| Compound | Space group | Case | Functional | Remark | Result | lab value |
|---|---|---|---|---|---|---|
| amorphous Nb0.7Al0.3O2.2 on 4H-SiC | - | - | r2SCAN with hybrid band edges | a learned potential made the glass; this method failed a lab check: barrier for electrons | electron barrier -0.05 eV | - |
| Ga3Te2Se | Cmcm | temperature: 300 | r2SCAN+rVV10 | - | lattice thermal conductivity in its best direction at 300 K by the Boltzmann equation in r2SCAN 15.07 W/(m K); mean lattice thermal conductivity with one isotope of each element at 300 K by the Boltzmann equation in r2SCAN 10.51 W/(m K); share of the heat-carrying phonons' scattering that is by four-phonon collisions at 300 K by the Boltzmann equation in r2SCAN 10.2 %; free path beyond which half of the heat is carried at 300 K by the Boltzmann equation in r2SCAN 158.0 nm; lattice thermal conductivity along a at 300 K by the Boltzmann equation in r2SCAN 14.18 W/(m K); lattice thermal conductivity along b at 300 K by the Boltzmann equation in r2SCAN 15.07 W/(m K) | - |
| Ca0.5Pb0.5Hf0.25Ti0.75O3/KTaO3 on SrTiO3(001) | - | - | a dielectric-dependent hybrid + SOC | this method failed a lab check: barrier for electrons | electron barrier from the first layer into the second -0.092 eV | - |
| digallium pentatelluride | Pnnm | - | r2SCAN+rVV10 | - | bulk modulus 26 GPa | - |
| Sr2Pt(OH)8 | P21/c | - | r2SCAN | - | mean Bader basin volume (Sr) 16.7 Å³; mean Bader basin volume (Pt) 12.7 Å³; mean Bader basin volume (O) 14.9 Å³; mean Bader basin volume (H) 2.0 Å³ | - |
| LiPrO2 | P21/c | vacant O site, Wyckoff position 4e at (0.07, 0.63, 0.8) | r2SCAN with HSE06 band edges | - | unpaired electrons (charge +2) 0.00; unpaired electrons (charge +1) 1; unpaired electrons (charge 0) 0.00; unpaired electrons (charge -1) 1 | - |
| Tb3Pt2In3 | P-62m | - | r2SCAN | - | shear modulus 38 GPa; Young's modulus 100 GPa | - |
| Ti5RhPt4 | P4/mmm | - | r2SCAN | - | volume 15 Å³/atom | - |
| Zn4MnS5 | Cm | - | r2SCAN shifted to the HSE06 gap | - | onset of direct absorption at 1 per μm 3.56 eV; theoretical onset above band gap 0.21 eV; onset of direct absorption at 10 per μm 3.95 eV; direct absorption at 589 nm 0.00 per μm; efficiency of an ideal solar cell 0.5 μm thick by direct absorption 1.3 % | - |
| Zr3Nb2Sn2Si | Ima2 | - | r2SCAN | - | bulk modulus 137 GPa | - |
| Pm-3m NiAl(111) on Pnma TaVO5(010) | - | - | r2SCAN+rVV10 with HSE06 band edges | this method failed a lab check: a barrier's change between two metals on one substrate | electron barrier 0.03 eV; hole barrier 3.47 eV | - |
| WRh5Zn4 | P4/mmm | - | r2SCAN | - | field gradient Vzz (W) 7.45 ×10²¹ V/m²; field gradient's asymmetry (W) 0.00 | - |
| Zr4Ag4Al3Ga | Imm2 | - | SevenNet-l3i5 (machine-learned potential) | doubtful: the cell and its end members may not have kept one structure | energy of mixing from ZrAgAl and ZrAgGa in the P-6m2 structure -1.631 meV/atom | - |
| Y3ScZn2 | Pmc21 | - | r2SCAN | - | mean Bader charge (Y) 1.25 e; mean Bader charge (Sc) 1.10 e; mean Bader charge (Zn) -2.42 e | - |
| Au4GaBi2Sb | P2/m | - | r2SCAN | - | states at the Fermi level per eV per atom of its element (Au 5d) 0.095; states at the Fermi level per eV per atom of its element (Ga 4s) 0.073; states at the Fermi level per eV per atom of its element (Ga 4p) 0.45; states at the Fermi level per eV per atom of its element (Bi 6s) 0.020; states at the Fermi level per eV per atom of its element (Bi 6p) 0.61; states at the Fermi level per eV per atom of its element (Sb 5s) 0.040 | - |
| LuHOSe | P21/m | - | PBEsol | - | static dielectric constant 14 | - |
| ScTi2AlC | P4/mmm | - | r2SCAN | - | formation energy -0.6 eV/atom | - |
| ZnAu2F8 | P21/c | native F interstitial, in the growth limit that most favours this defect | r2SCAN with HSE06 band edges | - | formation energy with Fermi level at valence band top (charge 0) 1.83 eV; formation energy with Fermi level at valence band top (charge -1) 3.94 eV | - |
| monoclinic tungsten trioxide | P21/c | W 4f7/2 core-level photoemission | HSE06 | - | binding energy from the valence band top 32.50 eV | - |
| pyrite-type osmium diselenide | - | - | BLYP | - | formation energy -0.1 eV/atom | formation enthalpy -0.4149 eV/atom (cubic, 298 K) |
| Mg4IrPt3 | P4/mmm | - | r2SCAN | - | interband ε2 (0.5 eV) 96; interband ε2 (0.75 eV) 56; interband ε2 (1 eV) 42; interband ε2 (1.25 eV) 32; interband ε2 (1.5 eV) 23; interband ε2 (2 eV) 15 | - |
| Mo3Ir2Cu3 | R32 | - | PBEsol | - | density of states within about 0.2 eV of the Fermi level 0.705 states/eV per atom | - |
| CuPt-ordered GaAlAs2 | R3m | at 300 K | r2SCAN | - | median free path (heat carriers) 190 nm; median speed (heat carriers) 2.7 km/s; median lifetime (heat carriers) 67 ps | - |
| copper magnesium tin sulfide | I-42m | Sn-on-Mg antisite defect, in the growth limit that most favours this defect | r2SCAN with HSE06 band edges | further charges may be stable | formation energy with Fermi level in mid gap 0.99 eV | - |